Computed values

| crystal | space group | system | theory | remark | result |
|---|---|---|---|---|---|
| CaRuIn5 | P4/mmm, tetragonal | - | r2SCAN | - | ε′(633 nm) -4.2; imaginary part of the relative permittivity at 633 nm 26 |
| AgZn2Ga | R3m, rhombohedral | - | r2SCAN | - | E_f 0.03 eV atom⁻¹ |
| La4PdPtI2 | P2/m | - | r2SCAN+rVV10 | - | N_5d(E_F) of La in states/(eV·La atom) 1.19; N_4f(E_F) of La in states/(eV·La atom) 0.15; N_4d(E_F) of Pd in states/(eV·Pd atom) 0.059; N_5d(E_F) of Pt in states/(eV·Pt atom) 0.053; N_5p(E_F) of I in states/(eV·I atom) 0.060 |
| Al4NP2As | Pmm2, orthorhombic | uniaxial [001] strain of +0.5% | r2SCAN | without LO-TO splitting | ω_max(Γ) 541 cm^-1 |
| SnGe3Se3Te | R3m, rhombohedral | - | HSE06 | - | theoretical band gap 0.48 eV |
| MnCu3 | P6_3/mmc, hexagonal | - | r2SCAN | - | main component V_zz of the EFG tensor at Cu 1.01 ×10²¹ V/m²; η_Q(Cu) 0.48; absolute value of eQV_zz/h at the copper nucleus 5.37 MHz; frequency of the uppermost Cu NQR line 2.79 MHz |
| NaLi3Zr2S6 | C2/m | - | r2SCAN | - | avg. Bader charge (Na) 0.85 e; avg. Bader charge (Li) 0.91 e; avg. Bader charge (Zr) 2.19 e; avg. Bader charge (S) -1.33 e |
| Fe5Co5Al6Si4 | P4/m, tetragonal | - | r2SCAN | - | density 6.51 g/cc; energy relative to the most stable decomposition products 4 meV/atom; cohesive energy per atom 4.77 eV atom⁻¹; Fermi-level density of states 0.16 per eV per atom |
| VAl12(0001) slab | P6_3/m, hexagonal | - | r2SCAN | on (0001), next to Al and V | r²SCAN barrier height E_b for dissociative chemisorption of gaseous N2 0.38 eV; ΔE‡_diss(N2*, r²SCAN) 1.02 eV; energy of the N2 dissociation transition state with the r2SCAN functional 0.38 eV; E_FS(N2 dissociation, adjacent fragments, r²SCAN) -2.48 eV |
| Mg7In2Ga | P3m1, trigonal | - | r2SCAN | - | main component V_zz of the EFG tensor at Ga -0.46 ×10²¹ V/m²; η_Q(Ga) 0.00; absolute value of eQV_zz/h at the gallium nucleus 1.91 MHz; frequency of the uppermost Ga NQR line 0.954 MHz |
| YCuW2O8 | P-1, triclinic | Nb replacing W (Nb_W) | r2SCAN with HSE06 band edges | further charges may be stable | PL FWHM (300 K, electron capture, initial charge 0) 0.41 eV |
| MgZrPd6 | P4/mmm, tetragonal | - | r2SCAN | - | E_f -0.69 eV atom⁻¹ |